DFT-LDA predicts that ordered AlP₀.₂₅As₀.₇₅ (I-42m, tetragonal) has a unit cell volume of 348.2 Å³, a number of atoms in the cell of 16 and a volume per atom of 21.76 Å³. rev-vdW-DF2 gives baria (BaO) (P4/nmm, tetragonal) a unit cell volume of 85.15 Å³ and a number of formula units Z of 2. r²SCAN predicts that Pt₉In₂Sn (P4/mmm, tetragonal) has a cell volume V (Z = 1) of 194.4 Å³. r²SCAN gives HgGeO₃ (R-3c, rhombohedral) a cell volume V (hexagonal axes, 30 atoms) of 322.1 Å³. r²SCAN predicts that GdSH (P4/nmm, tetragonal) has a cell volume (Z = 2) of 95.36 Å³. r²SCAN predicts that Ti₂MoGa (Fm-3m, cubic) has a cell volume V (Z = 4) of 250.0 Å³. r²SCAN gives NbCoAs₂ (Pnma, orthorhombic) a volume of the conventional unit cell of 244.5 Å³ and a number of atoms in the cell of 16. HSE gives BaSr2Au3O6 (C2/m) a cell volume of 506.3 Å³ and a number of atoms in the cell of 24. r²SCAN predicts that NaFe₂O₃ (P-3m1, trigonal) has a unit cell volume (6 atoms) of 61.98 Å³. HSE gives NiAs-type SnCu a unit cell volume of 75.63 Å³ and a number of atoms in the cell of 4. r²SCAN gives Ca₂Pd₁₂Cd₂BN (P-4m2, tetragonal) a cell volume (18 atoms) of 277.0 Å³ and a volume per atom of 15.39 Å³. r²SCAN predicts that Na₂CoO₃ (Fddd, orthorhombic) has a cell volume V of 946.6 Å³ and a number of atoms in the cell of 96.